Formula & Symmetry & Case & Functional & Remark & Result & expt. \\
\hline
rhombohedral Ni3Zn2P & R-3m & - & r2SCAN & - & volume per atom 12 Å3/atom & - \\
monoclinic NbSb2 & C2/m & - & r2SCAN & - & rms vibrational amplitude of Nb in the a direction at 298 K 0.059 Å; root mean square displacement (RMSD) of Nb along the crystallographic b axis at 298 K 0.063 Å; rms vibrational amplitude of niobium in the c direction at 298 K 0.059 Å; rms vibrational amplitude of Sb in the a direction at 298 K 0.066 Å; root mean square displacement (RMSD) of Sb along the crystallographic b axis at 298 K 0.073 Å; rms vibrational amplitude of antimony in the c direction at 298 K 0.068 Å & - \\
orthorhombic BaSrMgSe3 & Pnma & - & r2SCAN+rVV10 shifted to the HSE06 gap & - & direct absorption onset at α = 1 μm⁻¹ 3.29 eV; calculated absorption threshold measured from the band-gap energy 0.40 eV; direct absorption onset at α = 10 μm⁻¹ 4.10 eV; α at 589 nm (direct transitions only) 0.00 per μm; theoretical maximum power conversion efficiency of a 0.5 μm thick solar cell from direct absorption 1.8 % & - \\
fluorite-type CoSi2 & Fm-3m & ε_biax = +1% in the (001) plane & r2SCAN & - & in-plane ρλ product 9.262 10⁻¹⁶ Ω m²; (ρλ)_c 9.728 10⁻¹⁶ Ω m²; E_strain 1.752 meV per atom; average in-plane stress (σ_xx + σ_yy)/2 (tensile > 0) 2.297 GPa & - \\
tetragonal Hf3CrNi12 & P4/mmm & - & r2SCAN & - & magnetic moment per atom 0.2 Bohr magnetons per atom & - \\
RbKBi2O6 & P4/mmm & - & r2SCAN & - & volumetric mass density 7.05 g/cm3; energy above the convex hull of competing phases 79 meV per atom; cohesive energy (E_coh) 3.52 eV/atom; DOS at the Fermi level 0.42 per eV per atom & - \\
monoclinic Rb3NiO3 & C2/m & - & r2SCAN+U & - & average net Bader charge per Rb atom 0.82 e; average net Bader charge per Ni atom 1.34 e; average net Bader charge per O atom -1.27 e & - \\
n = 2 Ruddlesden–Popper Sr3Ti2O7 & - & - & r2SCAN+U+rVV10 & - & volumetric mass density 5.08 g/cm3; energy above the convex hull of competing phases -2 meV per atom & - \\
CsLaHgTe3 & Cmcm & - & r2SCAN+rVV10 & - & VBM-referenced center of mass of the occupied Hg 5d partial DOS -6.78 eV; electron occupation of the 5s subshell per tellurium atom 1.8; VBM-referenced center of mass of the occupied Te 5s partial DOS -10.31 eV; electron occupation of the 5p subshell per tellurium atom 4.8; VBM-referenced center of mass of the occupied Te 5p partial DOS -1.50 eV & - \\
spinel Y2MgTe4 & - & - & r2SCAN+rVV10 & - & 11 component of the elastic stiffness tensor in Voigt notation 57.5 GPa; 12 component of the elastic stiffness tensor in Voigt notation 38.4 GPa; 44 component of the elastic stiffness tensor in Voigt notation 19.2 GPa & - \\
rhombohedral CaGeTe2 & R-3m & - & HSE06 & - & calculated minimum direct band gap 2.08 eV & - \\
triclinic K3CuF6 & P-1 & - & r2SCAN & - & magnetic moment per atom 0.0 Bohr magnetons per atom & - \\
orthorhombic ZrGeO4 & Cmmm & - & GAM & - & bulk elastic modulus 184 GPa & ZrGeO4 (I41/a): bulk modulus = 238 GPa \\
Mo2NiP & C2/m & - & r2SCAN & - & E_form -0.4 eV/atom & - \\
Li2Mg3GeSi & R3m & - & r2SCAN shifted to the HSE06 gap & - & calculated absorption threshold measured from the band-gap energy 0.92 eV; direct absorption onset at α = 10 μm⁻¹ 2.04 eV; α at 589 nm (direct transitions only) 11 per μm; theoretical maximum power conversion efficiency of a 0.5 μm thick solar cell from direct absorption 4.1 % & - \\
tetragonal TiNiIrGa & I-4m2 & - & r2SCAN & - & electron occupation of the 3d subshell per titanium atom 2.9; E_F-referenced center of mass of the occupied Ti 3d partial DOS -2.79 eV; electron occupation of the 3d subshell per nickel atom 8.8; E_F-referenced center of mass of the occupied Ni 3d partial DOS -2.35 eV; electron occupation of the 5d subshell per iridium atom 8.0; E_F-referenced center of mass of the occupied Ir 5d partial DOS -3.56 eV & - \\
InAlP2 & R3m & +1% biaxial strain in the (11-20) plane & r2SCAN & without LO-TO splitting & highest-frequency Γ mode without LO–TO splitting 437 1/cm & - \\
trigonal CoSb2O6 & P-31m & - & MACE-MPA-0 (machine-learned potential) & not the ground state & bulk elastic modulus 123 GPa & - \\
tetragonal BaCaTiSe4 & P4/nbm & - & r2SCAN & - & lowest optical phonon frequency at Γ (imaginary shown as negative) 39.95 1/cm; mean high-frequency relative permittivity 4.345; n_∞ (orientational average) 2.084; birefringence (n_e − n_o) -0.090 & - \\
orthorhombic K2CuCl3 & Pnma & - & r2SCAN with spin–orbit coupling & - & spin splitting of the valence band 0.00 meV; α (VB spin splitting) 0.00 eV Å; conduction-band spin splitting 0.00 meV; conduction-band spin-splitting coefficient α 0.00 eV Å & - \\
tetragonal Sr2Ir4Ga3Sn & P-4m2 & - & r2SCAN & - & ε_2^inter(3 eV) 9.4; ε_2^inter(5 eV) 5.2 & - \\
tetragonal Ca2Ni7ZnAs3 & I-4m2 & - & r2SCAN & - & electron occupation of the 3d subshell per nickel atom 8.9; E_F-referenced center of mass of the occupied Ni 3d partial DOS -1.75 eV; electron occupation of the 3d subshell per zinc atom 10; E_F-referenced center of mass of the occupied Zn 3d partial DOS -7.08 eV; electron occupation of the 4s subshell per arsenic atom 1.7; E_F-referenced center of mass of the occupied As 4s partial DOS -11.94 eV & - \\
orthorhombic Y3Ir6P5 & Pmmn & 193Ir Mössbauer parameters & r2SCAN & - & average isomer shift relative to Ir metal -0.35 mm/s & - \\
SrCd2Pt & Cmcm & - & LDA & - & density of states N(E) averaged over approximately E_F ± 0.2 eV 0.473 states/eV per atom & - \\